Computed values

When the O_{i} defect in monoclinic TeOF2 (No. 4) (Δμ at the growth limit of lowest defect ΔH_f) is calculated with r2SCAN+rVV10 with HSE06 band edges (remark: further charges may be stable), the formation energy in the 0 charge state with the Fermi level at the valence band maximum is 2.56 eV and the formation energy in the -2 charge state with the Fermi level at the valence band maximum is 7.28 eV. We ran r2SCAN with HSE06 band edges on the Sb_{Se} defect in cubic BiRhSe (No. 198) (Δμ at the growth limit of lowest defect ΔH_f) and found that its formation energy in the 0 charge state with the Fermi level at the valence band maximum is 1.09 eV and its formation energy in the -1 charge state with the Fermi level at the valence band maximum is 1.09 eV. When the Ho_{Mo} defect in 2H-MoSeS (No. 186) (Δμ at the growth limit of lowest defect ΔH_f) is calculated with r2SCAN+rVV10 with HSE06 band edges (remark: further charges may be stable), the formation energy in the +1 charge state with the Fermi level at the valence band maximum is 4.46 eV and the formation energy in the -1 charge state with the Fermi level at the valence band maximum is 4.12 eV. We ran r2SCAN with HSE06 band edges on B on Si's site in orthorhombic Sr2Si (Pnma) (in the growth that favours it most) and found that its formation energy in the +3 charge state with the Fermi level at the valence band maximum is 1.61 eV, its formation energy in the +2 charge state with the Fermi level at the valence band maximum is 1.33 eV, its formation energy in the +1 charge state with the Fermi level at the valence band maximum is 1.90 eV, its formation energy in the 0 charge state with the Fermi level at the valence band maximum is 2.25 eV and its formation energy in the -1 charge state with the Fermi level at the valence band maximum is 2.95 eV.